DFT results

Formula  Symmetry  Functional  Cell volume (hexagonal axes) [Å³]  Number of atoms in the cell
ordered GaTe0.5Se0.5  R3m  PET-OMat-S+D3(BJ) (machine-learned potential)  323.8  12